First-principles data

Ag2Sr2PAs (P-6m2, No. 187), at 4 GPa
functional: DFT (r2SCAN)
lowest optical phonon at the zone centre (negative if imaginary): 63.24 cm⁻¹

Sn2Cd2NAs3 (C2, No. 5)
functional: PET-OMat-S+D3(BJ) (machine-learned potential)
lowest optical phonon at the zone centre (negative if imaginary): 41.81 cm⁻¹

AlGaAsSb (Pmm2, No. 25), under biaxial strain of -1% in the (001) plane
functional: DFT (r2SCAN)
lowest optical phonon at the zone centre (negative if imaginary): 78.32 cm⁻¹
mean lattice thermal conductivity at 300 K: 39.67 W/(m K)
mean lattice thermal conductivity at 300 K with a single isotope of each element: 40.39 W/(m K)

CuTlTe (P4/nmm, No. 129)
functional: rVV10
lowest optical phonon at the zone centre (negative if imaginary): -41.91 cm⁻¹

NiBa (P6_3/mmc, No. 194)
functional: DFT (PBEsol)
lowest optical phonon at the zone centre (negative if imaginary): 41.24 cm⁻¹

NaP3O8 (C2/m, No. 12)
functional: MACE-MPA-0 (machine-learned potential)
lowest optical phonon at the zone centre (negative if imaginary): -50.52 cm⁻¹

AuCaAs (P-6m2, No. 187), +4.5% uniaxial strain parallel to [1-100]
functional: hybrid DFT (HSE06)
lowest optical phonon at the zone centre (negative if imaginary): 50.76 cm⁻¹

C2Si3 (Cm, No. 8)
functional: PET-OMat-S (machine-learned potential)
lowest optical phonon at the zone centre (negative if imaginary): 145.6 cm⁻¹